Compound, Space group, System, Theory, Formation energy at the VBM for charge state +1 [eV], Formation energy at the VBM for charge state -1 [eV]
Bi₃In₅S₁₂, No. 12, "Sn_In defect, Wyckoff position 4i (0.4, 0, 0.01), at the chemical potential limit that most favours the defect", r2SCAN with HSE06 band edges, -1.16, 2.04